We ran PBEsol with spin–orbit coupling on BaIrAl₂ [Cmcm] and found that its superconducting gap Δ is 0.053 meV, its superconducting London penetration depth is 74 nm, its superconducting coherence length is 1200 nm, its γ (with electron-phonon mass enhancement) is 6.6 mJ/(K² mol of formula units), its N(EF) for both spins is 0.49 per eV per atom and its plasma frequency ωp is 3.2 eV.